First-principles data

crystal, space group, method, result
AgMnTe2, "P1, no. 1", r2SCAN+rVV10, nearest-neighbour bond length d(Mn–Te) 2.68 angstrom; nearest-neighbour bond length d(Ag–Te) 2.75 angstrom
Sr2FePtO6, P21/c, r2SCAN+U, μ_Fe 3.93 Bohr magnetons; μ_Pt 0.43 Bohr magnetons